PET-OMat-S (machine-learned potential) gives rhombohedral MgCdO2 (magnesium cadmium oxide) (R3m) (+2.4% biaxial strain in the (0001) plane) a total energy per atom referenced to zero strain of 8.341 meV atom⁻¹ and a mean in-plane stress σ∥ (positive = tensile) of 3.713 GPa. r2SCAN+rVV10 with HSE06 band edges predicts that a missing aluminum atom (VAl) in trigonal Mg2Al2Se5 (magnesium aluminum selenide) (P-3m1) (in the growth that favours it most) has a defect formation energy at mid-gap of 1.07 eV. vdW-DF-cx gives tetragonal MgGa2SnN4 (magnesium gallium tin nitride) (I-42m) a CBM effective mass of 0.14 m_0. PBEsol predicts that orthorhombic HfW3B4 (hafnium tungsten boride) (Pmm2) has a bulk elastic modulus of 309 GPa. r2SCAN predicts that monoclinic RbAgRe2O8 (rubidium silver rhenium oxide) (C2/m) has a CBM effective mass of 3.50 m_0. HSE06 gives orthorhombic GeMgO4Zn2 (Pmm2) a calculated bandgap energy of 2.64 eV. r2SCAN gives alpha-pentalithium gallate (at 300 K) a lattice thermal conductivity along the a axis of 6.4 W/m-K, a phonon thermal conductivity along b of 6.2 W/m-K and a LTC along the c-axis of 6.0 W/m-K. HSE06 predicts that a substitutionally disordered alloy of AgIn0.9Al0.1O2 (R-3m) has a calculated bandgap energy of 1.70 eV. r2SCAN gives orthorhombic Sc3Al2B2 (scandium aluminum boride) (Cmmm) a stiffness coefficient c44 of 124 GPa, a stiffness coefficient c55 of 134 GPa and a stiffness coefficient c66 of 122 GPa. r2SCAN+U predicts that Cu6SnO8 (Fm-3m) has a calculated density of 5.41 g/cm³ and a decomposition energy (negative if stable) of 57 meV atom⁻¹. r2SCAN predicts that the 99Ru Mössbauer spectrum of VNiRuRh (Pmmm) has a Ru Mössbauer shift δ (w.r.t. Ru metal) of 0.03 mm/s, a Mössbauer quadrupole coupling of ruthenium of -0.38 mm/s, a main component Vzz of the EFG tensor at Ru of -4.86 ×10²¹ V/m² and a ruthenium electric field gradient (EFG) asymmetry parameter of 0.87. r2SCAN+rVV10 predicts that monoclinic CsHgGaS3 (cesium mercury gallium sulfide) (C2/c) has a magnetic moment per atom of 0.00 Bohr magnetons per atom. HSE06 gives orthorhombic Na2AgBi intermetallic (Cmcm) a calculated bandgap energy of 0.82 eV. r2SCAN+rVV10 with HSE06 band edges predicts that In on Cd's site in Cd4Te3Se (Pmm2) (site 1a at 0 0 0, in the growth that favours it most) has an energy of formation for net charge +1 with the electron chemical potential at the VBM of -0.84 eV and an energy of formation for net charge 0 with the electron chemical potential at the VBM of 0.55 eV. r2SCAN gives tetragonal BaNb7O9 (barium niobium oxide) (P4/mmm) a stiffness coefficient c11 of 493 GPa, a stiffness coefficient c12 of 96.6 GPa, a stiffness coefficient c13 of 105 GPa, a stiffness coefficient c33 of 363 GPa, a stiffness coefficient c44 of 104 GPa and a stiffness coefficient c66 of 120 GPa. r2SCAN gives tetragonal Zr2FePdSb2 (zirconium iron palladium antimonide) (I-42d) an E_form of -0.72 eV per atom.